Calculated properties

MoW₇Se₁₆ (P6̄m2) by DFT-HSE06 -> calculated band gap 1.48 eV
PtSiSb (P2₁/c) by DFT-r2SCAN -> bulk modulus B 134 GPa
amorphous Si67B21Zr12 oxynitride with 9% N by r2SCAN+rVV10 (remark: a learned potential made the glass) -> mass density 2.502 g/cc, tensile modulus 66.274 GPa, average cation coordination 3.920, bond length averaged over all bonds 1.659 Å, formation energy E_f -2.741 eV atom⁻¹
CdSiAsP (I2₁2₁2₁) by DFT-r2SCAN -> averaged LO-phonon energy E_LO 34 meV
CdPbS₂ (P3m1), external pressure of 2 GPa by DFT (LDA) -> calculated band gap 0.92 eV
MgSiP2O8 (C2/m) by DFT-HSE06 -> calculated band gap 6.92 eV
AlGaO₃ (Pna2₁), at 300 kelvin by DFT-r2SCAN -> a-axis κ_ph within one 100 nm crystallite 3.8 W/m-K, grain-interior phonon thermal conductivity parallel to b at 100 nm grain size 3.0 W/m-K, lattice thermal conductivity along the c axis within a single 100 nm grain 3.2 W/m-K
NaCrCO₇S (P2₁) by r2SCAN+U shifted to the HSE06 gap -> refractive index for 589 nm light polarised parallel to the b-axis 1.58, refractive index at 589 nm for light polarized at 15° to a 1.62, index of refraction at 589 nm for light polarized 17° from the c-axis 1.76
Cu2CoSiS4 (I-42m) by DFT-HSE06 -> calculated direct gap E_g^dir 2.28 eV
TiCaSi₂O₇ (C2) by DFT-r2SCAN -> r2SCAN-calculated gap in the absence of spin-orbit effects 3.52 eV
MnW2Se2S4 (Pc) by r2SCAN+rVV10 -> dE_g/dP -1.5 meV/GPa, calculated change in band gap per unit volumetric strain 0.06 eV, calculated logarithmic volume derivative of the minimum direct bandgap 0.25 eV, normalized volume derivative of the magnetic moment, (V/M)(dM/dV) 0.39, K 36.9 GPa
Ga₃Ir₄NiLa₂ (P4̄m2) by DFT-r2SCAN -> density of states at the Fermi energy including spin-orbit interaction 0.51 per eV per atom